* amorphous O₆₀In₄₀, In monovacancy, mean over sites: DFT-HSE06 (remark: this method missed its lab check; a learned potential made the glass; only 3 of 6 sites gave a value) vertical level above valence band (charge -3 to -2) 0.51 eV, vertical level below conduction band (charge -3 to -2) 1.60 eV
* amorphous GeO2, As on Ge's site, mean over sites: DFT-HSE06 (remark: this method missed its lab check; a learned potential made the glass; often inside a band) vertical level above valence band (charge 0 to -1) 5.00 eV, vertical level below conduction band (charge 0 to -1) 0.23 eV
* amorphous O₅₇.₁₄Al₂₈.₅₇Mg₁₄.₂₉, interstitial Ag, mean over sites: DFT-HSE06 (remark: this method missed its lab check; a learned potential made the glass) vertical level above valence band (charge -1 to 0) 2.56 eV, vertical level below conduction band (charge -1 to 0) 2.62 eV
* amorphous AlN, interstitial K, mean over sites: DFT-HSE06 (remark: this method missed its lab check in oxides; a learned potential made the glass; only 1 of 6 sites gave a value) vertical level above valence band (charge 0 to +1) 1.99 eV, vertical level below conduction band (charge 0 to +1) 1.73 eV
* amorphous O₄₅.₄₅Hf₁₈.₁₈Si₁₈.₁₈N₁₈.₁₈, native O interstitial, mean over sites: DFT-HSE06 (remark: this method missed its lab check in oxides; a learned potential made the glass) vertical level above valence band (charge +1 to 0) 2.67 eV, vertical level below conduction band (charge +1 to 0) 1.67 eV, vertical level above valence band (charge -1 to -2) 3.08 eV, vertical level below conduction band (charge -1 to -2) 1.19 eV
* amorphous N₅₇.₁₄Si₄₂.₈₆, Pt-for-Si substitution, mean over sites: DFT-HSE06 (remark: this method missed its lab check in oxides; a learned potential made the glass) vertical level above valence band (charge 0 to -1) 2.23 eV, vertical level below conduction band (charge 0 to -1) 1.98 eV, vertical level above valence band (charge -1 to -2) 2.69 eV, vertical level below conduction band (charge -1 to -2) 1.52 eV, vertical level above valence band (charge -2 to -1) 0.87 eV, vertical level below conduction band (charge -2 to -1) 3.36 eV
* amorphous O₆₆.₆₇Hf₁₆.₆₇Si₁₆.₆₇, La-for-Hf substitution, mean over sites: DFT-HSE06 (remark: this method missed its lab check; a learned potential made the glass; only 2 of 6 sites gave a value) vertical level above valence band (charge -1 to 0) 0.25 eV, vertical level below conduction band (charge -1 to 0) 5.72 eV
* amorphous SiO2, Pb on Si's site, mean over sites: DFT-HSE06 (remark: this method missed its lab check; a learned potential made the glass; HSE06 spreads holes too much in silica) vertical level above valence band (charge -1 to -2) 6.47 eV, vertical level below conduction band (charge -1 to -2) 1.02 eV, vertical level above valence band (charge -2 to -1) 3.53 eV, vertical level below conduction band (charge -2 to -1) 3.97 eV